First-principles data

Crystal, Symmetry, Method, Remark, Result
W3Mo, P21/m, PET-OMAD-S (machine-learned potential), -, cell volume V 125.0 Å³; number of formula units Z 2; volume per atom 15.62 Å³
Nb3Sn, Pm-3m, DFT (PBEsol), -, conventional cell volume 72.64 Å³; number of atoms in the cell 4
BaCaDy4O8, Pmc21, PBE0, -, conventional cell volume (28 atoms) 413.0 Å³; volume per atom 14.75 Å³
S3Se2Zn5, R3m, DFT (PBEsol), -, volume of the conventional unit cell (hexagonal axes) 613.0 Å³; number of formula units Z 3
As2NiPr, P42/mmc, DFT (PBEsol), -, unit cell volume 155.9 Å³; number of formula units Z 2; volume per atom 19.49 Å³
Rh3Pt2B2, C2/m, DFT (r2SCAN), -, unit cell volume (14 atoms) 172.1 Å³
Ga3NSb2, I-4m2, MACE-MPA-0 (machine-learned potential), doubtful: it relaxed to a cell whose proportions differ from the given one's by over 8%, unit cell volume 266.0 Å³; number of atoms in the cell 12
HfPt10Ta, C2/m, DFT (PBEsol), -, unit cell volume 370.8 Å³; number of atoms in the cell 24
antiperovskite Co3InN, -, hybrid DFT (HSE06), -, conventional cell volume (5 atoms) 55.43 Å³
HfLa4O14Ti3, R-3m, DFT (PBE), -, "volume of the conventional unit cell (hexagonal axes, 66 atoms) 887.0 Å³; volume per atom 13.44 Å³"
YAuSi, P-62m, DFT (PBEsol), -, unit cell volume 170.9 Å³; number of formula units Z 3
Co2Ge, Pnma, DFT (r2SCAN), -, cell volume 136.1 Å³; number of atoms in the cell 12